Computed values

[HSE06 + SOC] rhombohedral Ba1 Ge2 Li2 Mg2 [R-3m], mobile electrons: peak thermoelectric power factor per relaxation time at 300 K = 8.9 ×10¹⁰ W/(m K² s), peak thermoelectric power factor per relaxation time at 600 K = 24 ×10¹⁰ W/(m K² s), peak thermoelectric power factor per relaxation time at 900 K = 41 ×10¹⁰ W/(m K² s)